PBEsol+DMFT run on RhNi6Au (space group P4/mmm) finished: electronic heat capacity coefficient γ = 74.320 mJ/(mol K²)